Computed values

SnB4O7 [Pmn21], electrons by r2SCAN+SOC -> Seebeck coefficient (1e+18 cm⁻³ doping, 300 K) -442 μV K⁻¹, Seebeck coefficient (1e+19 cm⁻³ doping, 300 K) -249 μV K⁻¹, Seebeck coefficient (1e+20 cm⁻³ doping, 300 K) -91 μV K⁻¹
BaGa(BO3)F2 [P6_3/m], hole carriers by HSE06+SOC -> Seebeck coefficient (1e+18 cm⁻³ doping, 300 K) 769 μV K⁻¹, Seebeck coefficient (1e+19 cm⁻³ doping, 300 K) 571 μV K⁻¹, Seebeck coefficient (1e+20 cm⁻³ doping, 300 K) 372 μV K⁻¹, Seebeck coefficient (1e+21 cm⁻³ doping, 300 K) 176 μV K⁻¹
CsLi2(NH2)3 [Cmcm], n-type conduction by HSE06+SOC -> Seebeck coefficient (1e+18 cm⁻³ doping, 300 K) -398 μV K⁻¹, Seebeck coefficient (1e+19 cm⁻³ doping, 300 K) -208 μV K⁻¹, Seebeck coefficient (1e+20 cm⁻³ doping, 300 K) -67 μV K⁻¹
La3YS6 [R-3], n-type conduction by r2SCAN+SOC -> Seebeck coefficient (1e+18 cm⁻³ doping, 300 K) -692 μV K⁻¹, Seebeck coefficient (1e+19 cm⁻³ doping, 300 K) -494 μV K⁻¹, Seebeck coefficient (1e+20 cm⁻³ doping, 300 K) -296 μV K⁻¹, Seebeck coefficient (1e+21 cm⁻³ doping, 300 K) -99 μV K⁻¹
AgZnInF6 [P-31c], n-type conduction by HSE06+SOC -> Seebeck coefficient (1e+18 cm⁻³ doping, 300 K) -404 μV K⁻¹, Seebeck coefficient (1e+19 cm⁻³ doping, 300 K) -212 μV K⁻¹, Seebeck coefficient (1e+20 cm⁻³ doping, 300 K) -66 μV K⁻¹
Cs2Ni3S4 [P6_3/mmc], hole carriers by HSE06+SOC -> Seebeck coefficient (1e+18 cm⁻³ doping, 300 K) 630 μV K⁻¹, Seebeck coefficient (1e+19 cm⁻³ doping, 300 K) 431 μV K⁻¹, Seebeck coefficient (1e+20 cm⁻³ doping, 300 K) 233 μV K⁻¹, Seebeck coefficient (1e+21 cm⁻³ doping, 300 K) 59 μV K⁻¹
Zn4Si2O7(OH)2·H2O [Imm2], hole carriers by r2SCAN+SOC -> Seebeck coefficient (1e+18 cm⁻³ doping, 300 K) 738 μV K⁻¹, Seebeck coefficient (1e+19 cm⁻³ doping, 300 K) 539 μV K⁻¹, Seebeck coefficient (1e+20 cm⁻³ doping, 300 K) 343 μV K⁻¹, Seebeck coefficient (1e+21 cm⁻³ doping, 300 K) 157 μV K⁻¹
YCuW2O8 [P-1], hole carriers by r2SCAN+SOC (remark: The undoped crystal's own electrons and holes change the coefficient by 10 μV/K or more up to 10¹⁸ per cm³ at 900 K, and the second set's often at heavier doping and lower temperature too. Those values hang on the gap, and on giving electrons and holes the same relaxation time. r2SCAN usually makes a gap too narrow. HSE06 gives these bands a gap of 2.35 eV) -> Seebeck coefficient (1e+18 cm⁻³ doping, 300 K) 661 μV K⁻¹, Seebeck coefficient (1e+19 cm⁻³ doping, 300 K) 464 μV K⁻¹, Seebeck coefficient (1e+20 cm⁻³ doping, 300 K) 271 μV K⁻¹, Seebeck coefficient (1e+21 cm⁻³ doping, 300 K) 112 μV K⁻¹
AuSnAs [C2], hole carriers by HSE06+SOC -> Seebeck coefficient (1e+18 cm⁻³ doping, 300 K) 256 μV K⁻¹, Seebeck coefficient (1e+19 cm⁻³ doping, 300 K) 170 μV K⁻¹, Seebeck coefficient (1e+20 cm⁻³ doping, 300 K) 86 μV K⁻¹, Seebeck coefficient (1e+21 cm⁻³ doping, 300 K) 35 μV K⁻¹
Sr(BrO3)2·H2O [C2/c], n-type conduction by r2SCAN+SOC -> Seebeck coefficient (1e+18 cm⁻³ doping, 300 K) -638 μV K⁻¹, Seebeck coefficient (1e+19 cm⁻³ doping, 300 K) -440 μV K⁻¹, Seebeck coefficient (1e+20 cm⁻³ doping, 300 K) -245 μV K⁻¹, Seebeck coefficient (1e+21 cm⁻³ doping, 300 K) -74 μV K⁻¹
Sr5Sn3 [I4/mcm], hole carriers by HSE06+SOC -> Seebeck coefficient (1e+20 cm⁻³ doping, 300 K) 50 μV K⁻¹, Seebeck coefficient (1e+21 cm⁻³ doping, 300 K) 45 μV K⁻¹
PtS2 [R-3m], hole carriers by r2SCAN+SOC (remark: The undoped crystal's own electrons and holes change the coefficient by 10 μV/K or more up to 10¹⁹ per cm³ at 900 K, and the second set's often at heavier doping and lower temperature too. Those values, of which some even have their sign reversed, hang on the gap, and on giving electrons and holes the same relaxation time. r2SCAN usually makes a gap too narrow. HSE06 gives these bands a gap of 1.55 eV) -> Seebeck coefficient (1e+18 cm⁻³ doping, 300 K) 692 μV K⁻¹, Seebeck coefficient (1e+19 cm⁻³ doping, 300 K) 494 μV K⁻¹, Seebeck coefficient (1e+20 cm⁻³ doping, 300 K) 295 μV K⁻¹, Seebeck coefficient (1e+21 cm⁻³ doping, 300 K) 93 μV K⁻¹
C16H24AgKN4O12 [I4/m], electrons by r2SCAN+SOC (remark: The electrons are so heavy that they may hop rather than move in bands, which the calculation assumes) -> Seebeck coefficient (1e+18 cm⁻³ doping, 300 K) -707 μV K⁻¹, Seebeck coefficient (1e+19 cm⁻³ doping, 300 K) -508 μV K⁻¹, Seebeck coefficient (1e+20 cm⁻³ doping, 300 K) -307 μV K⁻¹, Seebeck coefficient (1e+21 cm⁻³ doping, 300 K) -85 μV K⁻¹
ScNbPt2Sn2 [Pmn2_1], hole carriers by HSE06+SOC -> Seebeck coefficient (1e+18 cm⁻³ doping, 300 K) 539 μV K⁻¹, Seebeck coefficient (1e+19 cm⁻³ doping, 300 K) 342 μV K⁻¹, Seebeck coefficient (1e+20 cm⁻³ doping, 300 K) 152 μV K⁻¹, Seebeck coefficient (1e+21 cm⁻³ doping, 300 K) 25 μV K⁻¹
Na3AuO2 [P4_2/mnm], hole carriers by r2SCAN+SOC (remark: The holes are so heavy that they may hop rather than move in bands, which the calculation assumes) -> Seebeck coefficient (1e+18 cm⁻³ doping, 300 K) 699 μV K⁻¹, Seebeck coefficient (1e+19 cm⁻³ doping, 300 K) 501 μV K⁻¹, Seebeck coefficient (1e+20 cm⁻³ doping, 300 K) 304 μV K⁻¹, Seebeck coefficient (1e+21 cm⁻³ doping, 300 K) 121 μV K⁻¹
Si3C [P-4m2], hole carriers by r2SCAN+SOC (remark: The undoped crystal's own electrons and holes change the coefficient by 10 μV/K or more up to 10²⁰ per cm³ at 300 K, up to 10²¹ at 600 K and up to 10²¹ at 900 K, and the second set's often at heavier doping and lower temperature too. Those values hang on the overlap, and on giving electrons and holes the same relaxation time. r2SCAN can close a real gap. HSE06 gives these bands no gap) -> Seebeck coefficient (1e+18 cm⁻³ doping, 300 K) 12 μV K⁻¹, Seebeck coefficient (1e+19 cm⁻³ doping, 300 K) 13 μV K⁻¹, Seebeck coefficient (1e+20 cm⁻³ doping, 300 K) 22 μV K⁻¹, Seebeck coefficient (1e+21 cm⁻³ doping, 300 K) 52 μV K⁻¹